crystal; space group; system; functional; result; observed
wurtzite CdSe; P63mc; -2.4% uniaxial strain along [1-100]; DFT-r2SCAN; calculated direct band gap 1.034 eV; unstrained CdSe (P63mc): band gap = 1.8 eV (295 K)
C9H18ClN; P21, monoclinic; -; r2SCAN+rVV10; "convex hull distance ΔE_hull 127 meV atom⁻¹; cohesive energy per atom 4.23 eV per atom; ρ 1.24 g/cc"; -
Zn2FeTaO6; P21/m, monoclinic; -; r2SCAN+U; "largest sphere-integrated spin magnetic moment 4.02 μB; stabilization energy of the best altermagnetic state over the best competing magnetic state -8.7 meV per magnetic atom"; -
Ca6Pd5Sn; Immm; -; DFT-r2SCAN; bulk modulus B_0 57 GPa; -